First-principles data

MgY2ScP (space group P4/mmm); r2SCAN meta-GGA; unit cell volume (5 atoms): 141.4 Å³; volume per atom: 28.27 Å³